First-principles data

NpGdSe4 (No. 44) / r²SCAN+rVV10 / Gd-projected spin moment magnitude from a calculation with spin-orbit coupling 6.96 μB / Np-projected spin moment magnitude from a calculation with spin-orbit coupling 3.08 μB
Pu2I3F (C2/m) / r²SCAN+rVV10 / mean atomic volume 35.1 Å³ per atom
Ga3PAsSb (No. 156) / PET-MAD-S 1.6 (machine-learned potential) / C44 35.14 GPa / isotropic Poisson ratio (VRH) 0.243 / Vickers hardness (empirical model) 5.802 GPa / v_L (polycrystal) 4.726 km s⁻¹ / aggregate shear-wave velocity V_S 2.755 km s⁻¹ / Θ_D (elastic) 315.9 K
Zn3CuRh2 (No. 65) / DFT-r2SCAN / reflectivity at 450 nm 52 % / reflectivity at 550 nm 55 % / reflectivity at 633 nm 57 % / reflectivity at 650 nm 57 %
InMn2CrN (No. 123) / r²SCAN+SOC / magnetocrystalline anisotropy constant -0.77 MJ/m³ / MAE -0.11 meV per magnetic atom
SiC (No. 156), substitutional vanadium impurity at the Si site, site 1b at 1/3 2/3 0.6, in the growth that favours it most / r²SCAN with HSE06 band edges / ΔH_f (E_F = E_VBM + E_g/2) 2.55 eV
Lu2Te5O13 (P-1) / r²SCAN+rVV10 / exfoliation energy (E_exf) 49.2 meV/Å^2 / E_exf per atom 69 meV/atom / monolayer ionization energy 5.76 eV
GaVTiN(10-11) (No. 186) / DFT-PBEsol / surface energy γ 2.05 J/m^2
Al4InZn3Ba2 (No. 115) / DFT-r2SCAN / hyperbolic bandwidth 0.00 eV / average interband ε₂ between 800 and 2500 nm 21
TiIrGe (F-43m) / DFT-r2SCAN / mean atomic volume 17.3 Å³ per atom
Pt3Nb12Ta (No. 47) / DFT-r2SCAN / PDOS(E_F) of tantalum 5d orbitals per eV per atom of Ta 0.81 / PDOS(E_F) of niobium 4d orbitals per eV per atom of Nb 0.97 / PDOS(E_F) of platinum 5d orbitals per eV per atom of Pt 0.44
Co2Ta9S6 (P-62m) / DFT-r2SCAN / resistivity–mean free path product along the worst axis 93.9 ×10⁻¹⁶ Ω m²
Ruddlesden-Popper Al2La2SrO7, antisite La on the Sr sublattice, in the growth that favours it most / r²SCAN with HSE06 band edges (remark: further charges may be stable) / E_form at the VBM (q = +1) -3.99 eV / E_form at the VBM (q = 0) 0.36 eV
AuHF6 (No. 5) / r²SCAN+rVV10 / electron m* at 15° relative to the c axis 2.0 m0 / electron effective mass along the b axis 7.2 m0 / effective electron mass at 15° to the a* axis 30 m0
C9H11BrN2O3 (No. 2) / r²SCAN+rVV10 shifted to the HSE06 gap / photon energy hν at the 1 per micron onset of direct absorption 4.29 eV / calculated excess of the optical onset over the energy gap 0.04 eV / photon energy hν at the 10 per micron onset of direct absorption 4.30 eV / α at 589 nm (direct transitions only) 0.00 per μm / theoretical maximum power conversion efficiency of a 0.5 μm thick solar cell from direct absorption 0.0 %
wurtzite LiCl, start: r²SCAN / G0W0@r²SCAN / minimum direct gap from r²SCAN-based G₀W₀ 9.38 eV / minimum direct gap minus fundamental gap from G0W0 on top of r2SCAN 0.00 eV; vs measured: LiCl (rock salt, Fm-3m): band gap 9.4 eV (mostly low-temperature values)
Fe2CeGe2 (No. 139) / DFT-r2SCAN / number of 5d electrons per cerium atom in filled states 2.4 / occupied Ce 5d band centre relative to E_F -2.65 eV / number of 4f electrons per cerium atom in filled states 1.1 / occupied Ce 4f band centre relative to E_F -0.43 eV / number of 3d electrons per iron atom in filled states 6.7 / occupied Fe 3d band centre relative to E_F -2.72 eV
AlAsSiS (No. 156), -1% biaxial strain in the (0001) plane / r²SCAN+D3(BJ) / mean atomic volume 22.1 Å³ per atom
MgAgLuTe3 (No. 186), temperature: 600, bands: hse06, doping: 19 / Boltzmann transport at a constant relaxation time (r²SCAN's bands fitted to HSE06's, with spin-orbit coupling) / Seebeck coefficient at 600 K and an electron concentration of 10¹⁹ cm⁻³ in the constant relaxation time approximation -470 μV/K / m*_cond (10¹⁹ electrons/cm³, 600 K) 0.54 m0 / n-type complexity factor N_v*K* at 600 K and n = 10¹⁹ cm⁻³ 6.8 / maximum n-type power factor at 600 K (τ = 10 fs) 48.7 μW/(cm K²) / n-type PF_max (best axis, 600 K, τ = 10 fs) 72.9 μW/(cm K²) / ratio of the maximum n-type power factor along the best axis to the worst-axis power factor at the same carrier concentration and 600 K 151.5
B2 CoFe (No. 221) / DFT-r2SCAN / interband part of Im ε(ω) at a photon energy of 3 eV 21 / interband part of Im ε(ω) at a photon energy of 5 eV 4.5
S (No. 9) / r²SCAN+rVV10 shifted to the HSE06 gap / photon energy hν at the 1 per micron onset of direct absorption 3.26 eV / calculated excess of the optical onset over the energy gap 0.35 eV / photon energy hν at the 10 per micron onset of direct absorption 3.37 eV / α at 589 nm (direct transitions only) 0.00 per μm / theoretical maximum power conversion efficiency of a 0.5 μm thick solar cell from direct absorption 2.2 %
PaPuCl5 (P21/m) / r²SCAN+rVV10 / effective DOS N_v (T = 300 K) 2.9e+20 per cm³ / valence-band separation E_v1 − E_v2 within the VBM spin channel 0.00 eV
GaCuSe2 (No. 156) / DFT-r2SCAN / magnitude of C_Q(Ga) 28.6 MHz / highest Ga NQR frequency 14.3 MHz
WC-type NbN (P-6m2), at 300 K / DFT-r2SCAN / cubic-to-harmonic force ratio in percent at classical thermal displacements 9 / four-phonon scattering as a percentage of all scattering of heat-carrying phonons 2 / percentage contribution of tunneling to thermal conductivity 0.00